First-principles data

Q: What does PBEsol+DMFT give for NiPt (No. 51) (at p = 9 GPa)?
A: The linear specific heat coefficient γ is 15.312 mJ/(mol K²).
In experiments on Pt0.5Ni0.5 (alloy, disordered fcc, Fm-3m) at ambient pressure, the Sommerfeld coefficient is 12.81 mJ/(mol K²) (polycrystal, disordered, low-temperature specific heat).

Q: What does PBEsol+DMFT give for YTi₂N₃ (No. 139) (at p = 6 GPa)?
A: The linear specific heat coefficient γ is 6.600 mJ/(mol K²).

Q: What does PBEsol+DMFT give for Ta₄Ru₃Co (No. 139)?
A: The linear specific heat coefficient γ is 35.696 mJ/(mol K²).

Q: What does PBEsol+DMFT give for the (0001) surface of RhCo3 (P63/mmc) (4.1 Å film)?
A: The linear specific heat coefficient γ is 83.64 mJ/(mol K²).

Q: What does PBEsol+DMFT give for TaMoIr₂ (No. 119)?
A: The linear specific heat coefficient γ is 9.452 mJ/(mol K²).

Task: estimate the PBEsol+DMFT result for Sc₃Ru₂Tl (No. 123).
Answer: linear specific heat coefficient γ 7.632 mJ/(mol K²)

Task: estimate the PBEsol+DMFT result for NbPt₂Se₃Te₃ (No. 156).
Answer: linear specific heat coefficient γ 16.119 mJ/(mol K²)

Task: estimate the PBEsol+DMFT result for VAs (No. 109).
Answer: linear specific heat coefficient γ 0.964 mJ/(mol K²)

Q: What does PBEsol+DMFT give for Sr2HfNiO6 (P4/mmm) (-2.25% biaxial strain in the (110) plane, other dimensions held)?
A: The linear specific heat coefficient γ is 3.77 mJ/(mol K²).

Task: estimate the PBEsol+DMFT result for TaWMoCo₅ (No. 38).
Answer: linear specific heat coefficient γ 34.912 mJ/(mol K²)

Task: estimate the PBEsol+DMFT result for SrNiCuSi (No. 186).
Answer: linear specific heat coefficient γ 5.172 mJ/(mol K²)

Task: estimate the PBEsol+DMFT result for W₂NbS₆ (No. 187).
Answer: linear specific heat coefficient γ 7.056 mJ/(mol K²)